La₅BiTe₄ (I4/mmm, No. 139) was studied in r2SCAN+rVV10, where its σ_abs/V for a small spherical nanoparticle in water at λ = 400–700 nm equals 15 μm²/μm³ and its σ_abs/V for a small spherical nanoparticle in water at λ = 700–1350 nm equals 21 μm²/μm³.